AgIr3 in Pm-3m; PET-OMAD-S (machine-learned potential); bulk modulus K 273 GPa
SnSi3O8 in Immm; PBEsol; bulk modulus K 256 GPa